Simulation summary

When LiCeCl5 (C2/c) is calculated with r²SCAN + spin-orbit coupling, the spin splitting of the valence band is 0.00 meV, the valence-band spin-splitting coefficient α is 0.00 eV Å, the conduction-band spin splitting Δ_c is 0.00 meV and the coefficient α of the linear-in-k spin splitting in the conduction band is 0.00 eV Å. When hafnium lanthanum yttrium oxide glass (Hf0.82La0.12Y0.06O1.91) is calculated with r²SCAN+rVV10 (remark: a learned potential made the glass), the mass per unit volume is 8.863 g/cc, the E is 132.798 GPa, the mean cationic coordination number ⟨CN⟩ is 6.598, the bond length (mean) is 2.177 Å and the formation energy per atom is -3.763 eV per atom. When the cubic InP(110)/cubic Ge(110) heterojunction, coincidence cell 3 is calculated with r²SCAN+rVV10 (remark: this method missed its lab check), the VBM of InP relative to Ge is -0.86 eV and the CBM of InP relative to Ge is -0.17 eV. When the interface of Ge with InP is measured, the valence band offset is 0.64 eV (Ge's edge is the higher, (110) face, amorphous Ge on InP(110), photoemission) and the conduction band offset is 0.04 eV (Ge's edge is the higher, (110) face, amorphous Ge on InP(110), photoemission). We ran DFT (r2SCAN) on RbGe3NbO9 (P-6c2) (remark: has imaginary modes) and found that its frequency of the most unstable phonon mode is -15 1/cm and its ω_max is 976 1/cm. When cubic Laves phase ZrCr2 is calculated with MACE-MPA-0 (machine-learned potential) (remark: without LO-TO splitting), the ω_max(Γ) is 318 1/cm. We ran r²SCAN+rVV10 on LaCuTe2 (P-421m) and found that its EFG V_zz (Cu) is 2.62 ×10²¹ V/m², its η_Q(Cu) is 0.00, its size of the Cu NMR quadrupolar coupling C_Q is 13.9 MHz, its highest zero-field quadrupole resonance frequency of the Cu nuclei is 6.96 MHz, its EFG V_zz (La) is 6.54 ×10²¹ V/m² and its η_Q(La) is 0.79. We ran DFT (PBEsol) on CsBrF2 (R-3m) (+0.75% biaxial strain in the (0001) plane) and found that its frequency of the lowest Γ-point optical mode (negative values denote imaginary frequencies) is 60.34 1/cm, its average high-frequency dielectric constant is 2.738, its orientationally averaged refractive index in the long-wavelength limit is 1.655 and its linear birefringence (e-ray index minus o-ray index) is 0.230. When Au2InAl2 (P63/mmc) is calculated with DFT (r2SCAN), the E_f is -0.39 eV per atom. We ran DFT (r2SCAN) on CoNi6Al (Fm-3m) (elements: metals) and found that its minimum site-exchange energy of two unlike atoms is -0.08 eV. We ran DFT (r2SCAN) on the (0 1 0) surface of orthorhombic Al2Mo3O12 (top layer 4 O, then Mo and 2 Mo) and found that its E_surf is 0.63 J/m^2. When CaZn5Ga7 (Imm2) is calculated with DFT (r2SCAN), the ε_1 at 633 nm is -35 and the imaginary relative permittivity (2nk) at 633 nm is 30. When SrNiSn (P4/nmm) is calculated with DFT (r2SCAN), the EFG V_zz (Sr) is 0.41 ×10²¹ V/m², the η_Q(Sr) is 0.00, the size of the Sr NMR quadrupolar coupling C_Q is 3.04 MHz, the highest zero-field quadrupole resonance frequency of the Sr nuclei is 0.507 MHz, the EFG V_zz (Ni) is -0.10 ×10²¹ V/m² and the η_Q(Ni) is 0.00. We ran DFT (PBEsol) on CoPt3Ni4 (P4/mmm) and found that its calculated VBM–CBM gap is 0.00 eV. We ran DFT (PBEsol) on Li2AgBiBr6 (R3) and found that its θ_D^el is 146.6 K. We ran DFT (r2SCAN) on Ba4PbF10 (I4/mmm) and found that its nearest-neighbour Pb–F distance is 2.60 Å and its nearest-neighbour Ba–F distance is 2.67 Å. When NbMoSi (P-62m) is calculated with DFT (r2SCAN), the elastic stiffness constant C11 is 389 GPa, the elastic stiffness constant C12 is 161 GPa, the elastic stiffness constant C13 is 159 GPa, the elastic stiffness constant C33 is 338 GPa and the elastic stiffness constant C44 is 144 GPa. When Si on Hf's site next to Y on Hf's site in HfSiO4 (I41/amd) is calculated with PBE0 (remark: the host may rearrange around Si_Hf–Y_Hf(+1); the host may rearrange around Si_Hf(+2)), the binding energy ((Si_Hf-Y_Hf)[+] from Si_Hf[2+] + Y_Hf[-], positive if bound) is 0.85 eV. When the (1 0 0) surface of TiSi2O6 (C2/m) is calculated with DFT (r2SCAN), the E_surf is 1.05 J/m^2. When Re2SiGe (P21) is calculated with DFT (PBEsol), the θ_D^el is 359.0 K. When the (1 1 0) surface of NaAlSi2O6 jadeite (top layer O, then AlO, from the bulk band edges) is calculated with DFT (r2SCAN), the E_vac − E_CBM is 1.55 eV. We ran r²SCAN+rVV10 on NaSnBrCl2 (P21/m) and found that its density-of-states mass m_d* for holes is 5.6 m_0, its hole effective density of states (Nv) at 300 K is 3.3e+20 cm^-3 and its ΔE(VB1–VB2) is 0.00 eV. When electrons in SrPt4As6 (C2/c) is calculated with r²SCAN + spin-orbit coupling (remark: The undoped crystal's own electrons and holes change the coefficient by 10 μV/K or more up to 10¹⁹ per cm³ at 600 K and up to 10¹⁹ at 900 K, and the second set's often at heavier doping and lower temperature too. Those values hang on the gap, and on giving electrons and holes the same relaxation time. r2SCAN usually makes a gap too narrow. HSE06 gives these bands a gap of 0.49 eV), the thermopower at 600 K for a doping level of 1e+18 cm⁻³ is -132 μV/K, the thermopower at 600 K for a doping level of 1e+19 cm⁻³ is -284 μV/K, the thermopower at 600 K for a doping level of 1e+20 cm⁻³ is -141 μV/K and the thermopower at 600 K for a doping level of 1e+21 cm⁻³ is -43 μV/K. When Al2PSb (Pmc21) (ε = +2.4% along [001], all other strain components zero) is calculated with DFT (PBEsol), the calculated lowest direct bandgap is 0.779 eV. When Mg2SnGeO6 (R3) is calculated with DFT (r2SCAN), the atomic volume is 10.5 Å³/atom.